Hf9ZrInGa3C6Sb [P3m1] / r2SCAN / volume of the conventional unit cell (21 atoms) 342.1 Å³
C15H15Cl2N5OPd [P-1] / r²SCAN+rVV10 / unit cell volume 827.6 Å³ / number of formula units Z 2
VZr3Te8 [R-3m] / rVV10 / unit cell volume (hexagonal axes) 1122 Å³ / number of formula units Z 3
Pb2BaP2 [P-3m1] / r2SCAN / conventional cell volume 155.5 Å³ / number of formula units Z 1 / volume per atom 31.10 Å³